Simulation summary

Calculations on Sn4MnMg (space group I4/mcm) with r2SCAN yield a density of electronic states at εF of 0.45 per eV per atom.